According to r²SCAN, RaHgF5 (Immm) has a mean Bader basin volume (Ra) of 30.6 Å³, a mean Bader basin volume (Hg) of 16.1 Å³ and a mean Bader basin volume (F) of 17.5 Å³.
According to r²SCAN, tetragonal Gd₂OsIrP₂O₂ (P4̄m2, #115) has a states at the Fermi level of 0.14 per eV per atom.
According to PBEsol, hexagonal Ca₂Zn₂GeSn (P6̄m2, #187) (on the lattice of Sr2Zn2GeSn) has a lowest optical phonon at the zone centre (negative if imaginary) of 28.66 cm⁻¹.
At the r²SCAN level, Ti5Si4 (Pnma) shows a states at the Fermi level per eV per atom of its element (Ti 3d) of 0.81 and a states at the Fermi level per eV per atom of its element (Si 3p) of 0.083.
According to r²SCAN, tetragonal Cu₄Au₃Al₄ (I4/mmm, #139) has an electrons per atom (filled shells, Cu 3d) of 9.7, a band centre from the Fermi level (filled shells, Cu 3d) of -3.62 eV, an electrons per atom (filled shells, Au 5d) of 9.6, a band centre from the Fermi level (filled shells, Au 5d) of -5.99 eV, an electrons per atom (filled shells, Al 3p) of 2.5 and a band centre from the Fermi level (filled shells, Al 3p) of -4.66 eV.
At the r²SCAN+U level, tetragonal CsBa₂Cr₂F₁₁ (I4/mmm, #139) shows a largest spin moment within a sphere of 2.39 μB.
At the MACE-MPA-0 (machine-learned potential) level, Pd_Ag (next to 5 Ag and 7 Pt) in monoclinic Pt₇Ag₅ (P2/m, #10) (1 in 10) shows a substitution energy of -0.13 eV.
According to PBEsol, orthorhombic In₄BSb₅ (Imm2, #44) (+0.5% biaxial strain in the (001) plane) has a volume of 30.7 Å³ per atom.
At the r²SCAN+U+rVV10 level, monoclinic RbCaTiBr₆ (C2/c, #15) shows an effective density of valence states at 300 K of 2.6e+20 per cm³, a distance to the next valence band of its spin of 0.00 eV and a distance to the valence top of the other spin of 1.15 eV.
At the r²SCAN+rVV10 and r²SCAN level, orthorhombic NaGaBr₄ (sodium tetrabromogallate) (Pnma, #62) shows a strongest infrared line of 255 cm-1, a strongest infrared line's intensity of 120 km/mol, a total infrared intensity of 542 km/mol and a highest polar longitudinal frequency of 304 cm-1.
At the Boltzmann equation in PET-MAD, on a structure that the potential relaxed and DFT didn't level, Mg2InSbO6 (R3) (temperature: 300) shows a mean lattice thermal conductivity at 300 K by the Boltzmann equation in a learned potential of 9.83 W/(m K), a lattice thermal conductivity in its best direction at 300 K by the Boltzmann equation in a learned potential of 9.84 W/(m K), a lattice thermal conductivity in its worst direction at 300 K by the Boltzmann equation in a learned potential of 9.79 W/(m K), a ratio of the best direction's lattice thermal conductivity to the worst's at 300 K by the Boltzmann equation in a learned potential of 1.01, a mean lattice thermal conductivity with one isotope of each element at 300 K by the Boltzmann equation in a learned potential of 9.89 W/(m K) and a mean width of the phonons, as a share of their frequency, at 300 K by the Boltzmann equation in a learned potential of 1.31 %.
According to r²SCAN+U, tetragonal GaMoO₄ (I4₁md, #109) has a formation energy of -2.03 eV per atom.